{"compound": "AsCuSr", "space_group": "No. 194", "method": "DFT (r2SCAN)", "cell volume [Å³]": 134.1, "number of formula units Z": 2}
{"compound": "C5Hf2Nb2Ta", "space_group": "No. 12", "method": "DFT (r2SCAN)", "conventional cell volume [Å³]": 233.0, "number of formula units Z": 2}
{"compound": "Se4TeZn5", "space_group": "No. 12", "method": "DFT (PBEsol)", "unit cell volume [Å³]": 385.2, "number of formula units Z": 2}
{"compound": "Ga4HgP4Te", "space_group": "No. 160", "method": "HISS", "conventional cell volume (hexagonal axes) [Å³]": 668.1, "number of atoms in the cell": 30}